Calculated properties

r²SCAN with HSE06 band edges predicts that the O self-interstitial (O(i)) in orthorhombic MoO3 (space group No. 33) (remark: further charges may be stable) has a charge-state transition level (+1/0) referenced to the VBM of 1.82 eV and a charge-state transition level (+1/0) under the CBM of 1.26 eV.
DFT (r2SCAN) gives a tetragonal NaMgP(0 0 1) slab (space group No. 129) a surface energy per unit area of 0.35 J/m^2.
r²SCAN+rVV10 with independent particles and G0W0's gap, at long wavelengths predicts that chalcopyrite LiInTe2 (space group No. 122) (gap: G0W0, wavelength: 589, thickness: 500) has a n(0) (IPA) of 2.48 and a Δn(ω→0) in the IPA of 0.003.
DFT (r2SCAN) gives orthorhombic Ba4Ag3Sn (space group No. 25) a bulk elastic modulus of 24 GPa.